r²SCAN+rVV10 gives tetragonal BiGaIn2 (No. 123) a plasma frequency ω_p of 8.44 eV, an rms Fermi velocity ⟨v_F²⟩^(1/2) of 12.7 ×10⁵ m/s, a product of resistivity and mean free path of 9.42 ×10⁻¹⁶ Ω m², a smallest principal plasma frequency of 7.47 eV, a Drude plasma energy (maximum over directions) of 8.89 eV and a ρ_0λ along the best axis of 8.39 ×10⁻¹⁶ Ω m².
r2SCAN gives Ag2Cr2TiS6 (P-31m) a hole effective mass in the ab plane of 0.56 m_e and a m_h* along c of 0.34 m_e.
r²SCAN+rVV10 with HSE06 band edges gives a HgI2/In2Se3-oct van der Waals heterostructure (remark: this method failed a lab check: barrier for holes) a valence-band offset (bottom layer minus the top layer) of -0.405 eV.
r2SCAN predicts that the (10-10) hexagonal WB4 surface (No. 194) has a WF of 5.4 eV.
HSE06 predicts that orthorhombic CaTl2Cl3F (No. 71) has a calculated band gap of 4.0 eV.
r²SCAN+rVV10 gives rhombohedral SnGe8C (No. 160) a near-Fermi-level density of states (DOS, window half-width ≈ 0.2 eV) of 0.078 states/eV per atom.
r²SCAN+U predicts that tetragonal UK2CsF8 (No. 139) has a nearest-neighbour bond length d(U–F) of 2.20 Å, a nearest-neighbour bond length d(K–F) of 2.74 Å and a nearest-neighbour bond length d(Cs–F) of 2.97 Å.
r²SCAN+U predicts that rhombohedral Ni2MgSbO6 (No. 146) has an orbital-resolved DOS at E_F for Ni 3d (eV⁻¹ per Ni atom) of 0.30, an orbital-resolved DOS at E_F for Sb 5s (eV⁻¹ per Sb atom) of 0.001, an orbital-resolved DOS at E_F for Sb 5p (eV⁻¹ per Sb atom) of 0.009 and an orbital-resolved DOS at E_F for O 2p (eV⁻¹ per O atom) of 0.24.
r²SCAN+rVV10 shifted to the HSE06 gap predicts that C14H11N2NdO11 (P-1) (remark: 4f levels left out) has an absorption threshold for vertical transitions at α = 1 μm⁻¹ of 3.83 eV, a calculated onset–gap separation (E_onset − E_gap) of 0.02 eV, an absorption threshold for vertical transitions at α = 10 μm⁻¹ of 3.89 eV, a direct absorption coefficient at 589 nm of 0.00 per μm and a photovoltaic efficiency limit of a 0.5 μm film from direct optical transitions of 0.2 %.
r2SCAN predicts that a (001)-oriented surface of witherite (BaCO3) (No. 62) (outermost layer Ba, subsurface O) has a Δz of surface Ba (positive away from the slab center) of -0.21 Å.
r²SCAN+rVV10 gives orthorhombic C2H8N2O3 (No. 33) an energy spacing of the two uppermost valence bands of 0.00 eV.
r²SCAN+SOC predicts that orthorhombic MgBa2As2 (No. 36) has an electron effective mass m* of 0.43 m_e.
r2SCAN gives Rb2Na2IrO4 (P21/c) (remark: without LO-TO splitting) a highest optical phonon frequency at Γ of 714 cm-1.
r2SCAN predicts that orthorhombic Zn2NiHf (No. 63) has a modulus of rigidity of 48.7 GPa, a modulus of elasticity in tension of 131 GPa, a Poisson's ratio ν of 0.34, a mass density of 10.3 g/cc, a bulk modulus under hydrostatic loading of 139 GPa and a universal anisotropic index of 2.1.
HSE06 gives trigonal CaB2O3F2 (No. 157) a calculated band gap of 8.6 eV.
HSE06 predicts that Al2CO (R-3m) (+2.25% biaxial strain in the (10-10) plane) has a calculated minimum vertical band gap of 1.439 eV.
r2SCAN gives Ti8CoOs3 (P4/mmm) (remark: the magnetic order is undecided) a net magnetization of 0.0 μB per atom.
r²SCAN and r²SCAN+rVV10 predicts that monoclinic Sb3AsSe6 (No. 11) has a high-frequency dielectric constant of 16.9, an ionic contribution to the dielectric constant of 34.2, an optical index n of 4.11, a Δn of 1.244, an optical reflectivity at photon energies below E_g of 0.370 and an electronic part of the polarisability (α_el) of 56.1 Å³ per formula unit.
r²SCAN+rVV10 with HSE06 band edges gives a cubic GaSb (110)/rhombohedral CuGaO2 (01-12) stack a valence-band offset (film minus the substrate) of 1.33 eV and a conduction-band offset (film minus the substrate) of -0.496 eV.
r²SCAN+D3(BJ) gives rhombohedral ordered In0.5Ga0.5S (No. 160) (uniaxially strained by -0.5% along [0001]) an avg. transverse strain ε_T of 0.055 %.
r²SCAN+rVV10 predicts that rhombohedral Ga2CaSb2 (No. 166) has a worst-axis ρ_0λ of 299 ×10⁻¹⁶ Ω m².
r2SCAN predicts that the (111) CsCl-type ZnMn surface (outermost layer Mn, subsurface Zn and, on the other side, outermost layer Zn, subsurface Mn) has a mean surface energy γ of 1.76 J/m2 and a mean tensile surface stress averaged over in-plane directions of 0.6 N/m.
r2SCAN predicts that triclinic Sr2P2TeO9 (No. 2) (temperature: 300 K) has a lattice thermal conductivity along the a axis within a single 100 nm grain of 1.1 W/(m K), a lattice thermal conductivity along the b axis within a single 100 nm grain of 1.5 W/(m K) and an intragranular κ_lat along the c axis (grain size 100 nm) of 1.2 W/(m K).
r2SCAN gives Nb4CN2 (Cmmm) a cell volume per atom of 12 A^3/atom.